Calculated properties

[r²SCAN] GaN, doped with 10^15.3 cm⁻³ Mg, grown at 1400 °C with anion share 1 and 10^0 bar of hydrogen, annealed at 1050 °C (remark: hydrogen from H2 or its compound with the anion, whichever gives it the lower chemical potential): Fermi level position at 300 K = 0.282 eV, acceptor transition level relative to the VBM = 0.218 eV
[r²SCAN] crystal of GeO2 with gallium doping of 10^15 per cm³, thermally annealed at 1000 °C following 1300 °C growth at anion share 1 under hydrogen at 10^0 bar (remark: hydrogen from H2 or its compound with the anion, whichever gives it the lower chemical potential): Fermi level position at 300 K = 0.275 eV, acceptor transition level relative to the VBM = 0.112 eV, common logarithm of the solubility per cubic centimeter = 20.78, thermodynamic supersaturation = -2.80 eV
[r²SCAN] crystal of ZnO with lithium doping of 10^20.7 per cm³, thermally annealed at 400 °C following 400 °C growth at anion share 1 under hydrogen at 10^0 bar (remark: hydrogen from H2 or its compound with the anion, whichever gives it the lower chemical potential): Fermi level position at 300 K = 0.00989 eV, common logarithm of the solubility per cubic centimeter = 19.80, thermodynamic supersaturation = 0.210 eV
[r²SCAN] cubic GaN with 30% cubic AlN, doped with 10^16.5 cm⁻³ Mg and 10^20.7 cm⁻³ In, grown at 1400 °C with anion share 1 and 10^−1 bar of hydrogen, annealed at 800 °C (remark: hydrogen from H2 or its compound with the anion, whichever gives it the lower chemical potential): Fermi level position at 300 K = 0.229 eV